First-principles data

At the r²SCAN level, Mg$_{3}$Zn$_{4}$Al$_{2}$ intermetallic (space group C2/m) shows an incompressibility of 63 GPa. At the r2SCAN+U+rVV10 level, Pb2CrCl6 (space group P21/c) shows a nearest-neighbour bond length d(Cr–Cl) of 2.41 Å and a nearest-neighbour bond length d(Pb–Cl) of 2.81 Å. At the HSE06 level, $\mathrm{In_{Cd}}$ in ordered Cd$_{0.75}$Zn$_{0.25}$O (space group Pmn2$_{1}$) (4b position, fractional coordinates 0.25, 0.33, 0.5) (remark: further charges may be stable) shows a transition level ε(+/0) measured from the VBM of 1.29 eV and a transition level ε(+/0) measured down from the CBM of 0.01 eV. According to SevenNet-0 (machine-learned potential), titanium tin nitride (Ti$_{3}$SnN) (space group Cmcm) has a Debye temperature from elastic constants of 365.8 K.